Computed values

SrCaNF (R3m), V_Sr by DD-RSH-CAM => (4+/3+) transition level above the valence band 1.38 eV, (4+/3+) transition level below the conduction band 2.33 eV, (+/2-) transition level above the valence band 1.96 eV, (+/2-) transition level below the conduction band 1.75 eV
ordered In0.125Ga0.875Se0.75S0.25 (P3m1), uniaxial strain ∥ [11-20]: +2%, transverse dimensions constant by r²SCAN+D3(BJ) => min. optical phonon freq. at Γ (imag. as negative) 11.30 cm^-1